Computed values

| Compound | Space group | Case | Theory | Remark | Result |
|---|---|---|---|---|---|
| Cd4SeS3 | Pmn21, No. 31 | N atom occupying a Se lattice site | r2SCAN+rVV10 with HSE06 band edges | further charges may be stable | transition level above valence band (0/-1) 0.54 eV; transition level below conduction band (0/-1) 1.51 eV |
| LiNbO3-type zinc metastannate | R3c, No. 161 | Zn vacancy | hybrid DFT (HSE06) | further charges may be stable | transition level above valence band (0/-1) 1.17 eV; transition level below conduction band (0/-1) 1.97 eV; transition level above valence band (-1/-2) 1.17 eV; transition level below conduction band (-1/-2) 1.97 eV |
| chalcopyrite cadmium silicon arsenide | - | Eu atom occupying a Cd lattice site | r2SCAN with HSE06 band edges | - | transition level above valence band (+1/0) 0.36 eV; transition level below conduction band (+1/0) 1.07 eV |
| Li8TaNb7O24 | R3 | Mg on Li's site, site 9b at 0.17 0.83 0.33 | hybrid DFT (HSE06) | further charges may be stable | transition level above valence band (+1/0) 4.52 eV; transition level below conduction band (+1/0) 0.61 eV |